With r2SCAN, we obtain for Co4Cr3Fe in I4/mmm, No. 139 an E_hull of 191 meV atom⁻¹, a cohesive energy per atom of 4.12 eV atom⁻¹, a N(EF) of 0.68 per eV per atom, a bare electronic specific heat coefficient γ of 12.88 mJ/(mol K²) and a density of 7.92 g/cc.
Calculations on AgGaSn2Sr in I-4m2, No. 119 with r2SCAN yield an E_hull of 62 meV atom⁻¹, a cohesive energy per atom of 3.14 eV atom⁻¹, a N(EF) of 0.24 per eV per atom, a bare electronic specific heat coefficient γ of 2.80 mJ/(mol K²), a density of 6.38 g/cc and an E_form (SOC) of -0.340 eV atom⁻¹.
Calculations on Cs3Be2F8 in R-3m with r2SCAN yield an E_hull of 48 meV atom⁻¹, a cohesive energy per atom of 4.32 eV atom⁻¹, a N(EF) of 0.97 per eV per atom, a bare electronic specific heat coefficient γ of 29.8 mJ/(mol K²) and a density of 3.98 g/cc.
With r2SCAN, we obtain for GeIrTb in Pnma, No. 62 (remark: 4f levels left out) an E_hull of 0.0 meV atom⁻¹, a N(EF) of 0.34 per eV per atom, a bare electronic specific heat coefficient γ of 2.37 mJ/(mol K²), a density of 12.52 g/cc and an E_form (SOC) of -1.022 eV atom⁻¹.
With r2SCAN, we obtain for As4Ca2MnNi3 in P-4m2, No. 115 an E_hull of 34 meV atom⁻¹, a cohesive energy per atom of 4.02 eV atom⁻¹, a N(EF) of 0.33 per eV per atom, a bare electronic specific heat coefficient γ of 7.7 mJ/(mol K²) and a density of 6.02 g/cc.
With r2SCAN, we obtain for Ba4FO3 in Pm-3m, No. 221 an E_hull of 85 meV atom⁻¹, a cohesive energy per atom of 4.97 eV atom⁻¹, a N(EF) of 0.24 per eV per atom, a bare electronic specific heat coefficient γ of 4.40 mJ/(mol K²) and a density of 6.06 g/cc.
Calculations on Mn4NbNi15 in P4/mmm, No. 123 with r2SCAN yield an E_hull of 9 meV atom⁻¹, a cohesive energy per atom of 4.67 eV atom⁻¹, a N(EF) of 0.47 per eV per atom, a bare electronic specific heat coefficient γ of 22.2 mJ/(mol K²) and a density of 8.71 g/cc.
With r2SCAN, we obtain for CoNiPd2 in P-1 an E_hull of 49 meV atom⁻¹, a cohesive energy per atom of 4.37 eV atom⁻¹, a N(EF) of 0.82 per eV per atom, a bare electronic specific heat coefficient γ of 7.72 mJ/(mol K²) and a density of 10.48 g/cc.
Calculations on Cd3Ce in Fm-3m, No. 225 with r2SCAN yield an E_hull of 0.0 meV atom⁻¹, a cohesive energy per atom of 2.12 eV atom⁻¹, a N(EF) of 0.47 per eV per atom, a bare electronic specific heat coefficient γ of 4.40 mJ/(mol K²) and a density of 8.15 g/cc.
Calculations on AgAuPt2Sc4 in R-3m, No. 166 with r2SCAN yield an E_hull of 12 meV atom⁻¹, a cohesive energy per atom of 5.17 eV atom⁻¹, a N(EF) of 0.65 per eV per atom, a bare electronic specific heat coefficient γ of 12.32 mJ/(mol K²), a density of 9.78 g/cc and an E_form (SOC) of -0.953 eV atom⁻¹.
Calculations on Cu2GaNi9 in P4/mmm, No. 123 with r2SCAN yield an E_hull of 42 meV atom⁻¹, a cohesive energy per atom of 4.43 eV atom⁻¹, a N(EF) of 0.74 per eV per atom, a bare electronic specific heat coefficient γ of 20.9 mJ/(mol K²) and a density of 9.27 g/cc.
Calculations on AuPd5Ti6 in Immm, No. 71 with r2SCAN yield an E_hull of 21 meV atom⁻¹, a cohesive energy per atom of 4.86 eV atom⁻¹, a N(EF) of 0.78 per eV per atom, a bare electronic specific heat coefficient γ of 22.0 mJ/(mol K²), a density of 8.99 g/cc and an E_form (SOC) of -0.536 eV atom⁻¹.
With r2SCAN, we obtain for C14Cl9Pr14 in Pc, No. 7 an E_hull of 0.0 meV atom⁻¹, a N(EF) of 0.28 per eV per atom, a bare electronic specific heat coefficient γ of 24.4 mJ/(mol K²) and a density of 5.33 g/cc.
Calculations on Ce2N5TaTi in Cmc2_1, No. 36 with r2SCAN yield an E_hull of 47 meV atom⁻¹, a cohesive energy per atom of 6.58 eV atom⁻¹, a N(EF) of 0.50 per eV per atom, a bare electronic specific heat coefficient γ of 10.53 mJ/(mol K²), a density of 8.29 g/cc and an E_form (SOC) of -1.635 eV atom⁻¹.
With r2SCAN, we obtain for Au9CuMg2 in P4/mmm, No. 123 an E_hull of 19 meV atom⁻¹, a cohesive energy per atom of 3.45 eV atom⁻¹, a N(EF) of 0.29 per eV per atom, a bare electronic specific heat coefficient γ of 8.3 mJ/(mol K²), a density of 15.45 g/cc and an E_form (SOC) of -0.278 eV atom⁻¹.
With r2SCAN, we obtain for Au2Ca2La in P4/mbm, No. 127 an E_hull of 50 meV atom⁻¹, a cohesive energy per atom of 3.69 eV atom⁻¹, a N(EF) of 0.71 per eV per atom, a bare electronic specific heat coefficient γ of 8.35 mJ/(mol K²), a density of 7.28 g/cc and an E_form (SOC) of -0.712 eV atom⁻¹.
Calculations on MoNi in P2_1/m, No. 11 with r2SCAN yield an E_hull of 41 meV atom⁻¹, a cohesive energy per atom of 5.14 eV atom⁻¹, a N(EF) of 0.89 per eV per atom, a bare electronic specific heat coefficient γ of 4.20 mJ/(mol K²) and a density of 9.97 g/cc.
Calculations on Zr3Mn2Pt in P4/mmm with r2SCAN yield an E_hull of 133 meV atom⁻¹, a cohesive energy per atom of 5.23 eV atom⁻¹, a N(EF) of 1.00 per eV per atom, a bare electronic specific heat coefficient γ of 14.10 mJ/(mol K²), a density of 8.59 g/cc and an E_form (SOC) of -0.361 eV atom⁻¹.
With r²SCAN+rVV10, we obtain for I3La5Si5 in C2/m, No. 12 an E_hull of 0.0 meV atom⁻¹, a cohesive energy per atom of 4.98 eV atom⁻¹, a N(EF) of 0.34 per eV per atom, a bare electronic specific heat coefficient γ of 10.4 mJ/(mol K²), a density of 5.32 g/cc and an E_form (SOC) of -1.159 eV atom⁻¹.
Calculations on IMnTe in Pmmn, No. 59 with r²SCAN+rVV10 yield an E_hull of 88 meV atom⁻¹, a cohesive energy per atom of 3.00 eV atom⁻¹, a N(EF) of 0.50 per eV per atom, a bare electronic specific heat coefficient γ of 3.54 mJ/(mol K²), a density of 5.72 g/cc and an E_form (SOC) of -0.517 eV atom⁻¹.
Calculations on Au3Cu2Pt2 in P-1, No. 2 with r2SCAN yield an E_hull of 79 meV atom⁻¹, a cohesive energy per atom of 4.23 eV atom⁻¹, a N(EF) of 0.33 per eV per atom, a bare electronic specific heat coefficient γ of 5.39 mJ/(mol K²), a density of 17.17 g/cc and an E_form (SOC) of -0.031 eV atom⁻¹.
Calculations on Ge4LaNi2Sr in Amm2, No. 38 with r2SCAN yield an E_hull of 1 meV atom⁻¹, a cohesive energy per atom of 4.50 eV atom⁻¹, a N(EF) of 0.43 per eV per atom, a bare electronic specific heat coefficient γ of 8.00 mJ/(mol K²) and a density of 6.75 g/cc.
Calculations on B2 MgTl with r2SCAN yield an E_hull of 12 meV atom⁻¹, a cohesive energy per atom of 1.93 eV atom⁻¹, a N(EF) of 0.34 per eV per atom, a bare electronic specific heat coefficient γ of 1.62 mJ/(mol K²), a density of 7.93 g/cc and an E_form (SOC) of -0.066 eV atom⁻¹. Experiment gives it a formation enthalpy of -12 kcal/mol (298 K).
With r2SCAN, we obtain for Ca2HfZrP4 in P2/m an E_hull of 0.0 meV atom⁻¹, a cohesive energy per atom of 5.19 eV atom⁻¹, a N(EF) of 0.11 per eV per atom, a bare electronic specific heat coefficient γ of 2.00 mJ/(mol K²), a density of 4.66 g/cc and an E_form (SOC) of -1.467 eV atom⁻¹.